Computed values

intermetallic Ti12PdIn3 (P4/mmm) by r2SCAN => 5p orbital population per In atom (occupied states) 2.8, EF-referenced center of mass of the occupied In 5p partial DOS -2.47 eV
ordered Cs0.5Rb0.5PbBi (Imm2) by r2SCAN+rVV10 => 6p orbital population per Pb atom (occupied states) 2.5, Pb 6p-band center vs. VBM (occupied states) -1.75 eV, 6s orbital population per Bi atom (occupied states) 1.8, Bi 6s-band center vs. VBM (occupied states) -10.50 eV, 6p orbital population per Bi atom (occupied states) 3.4, Bi 6p-band center vs. VBM (occupied states) -1.97 eV
Y5PtGa2 (I4/mcm) by r2SCAN => 4p orbital population per Ga atom (occupied states) 2.5, EF-referenced center of mass of the occupied Ga 4p partial DOS -1.70 eV
intermetallic Y3Mg2Pd3 (P63/mcm) by r2SCAN => 4d orbital population per Y atom (occupied states) 2.1, EF-referenced center of mass of the occupied Y 4d partial DOS -1.95 eV, 4d orbital population per Pd atom (occupied states) 9.4, EF-referenced center of mass of the occupied Pd 4d partial DOS -3.39 eV